{"compound": "rutile GeO2", "space_group": "P42/mnm", "system": "Ge vacancy", "method": "r2SCAN with HSE06 band edges", "remark": "further charges may be stable", "reorganisation energy λ for electron capture by a centre of charge -1 [eV]": 0.47, "mean energy of the phonons coupled to electron capture by a center of charge -1 [meV]": 66, "lower limit on the Huang–Rhys factor for electron capture by a center of charge -1": 7.1, "configuration-coordinate crossing-point barrier for electron capture by the -1 charge state [eV]": 1.46, "photoluminescence peak energy for radiative recombination of a conduction-band electron with the defect in charge state -1 [eV]": 1.66}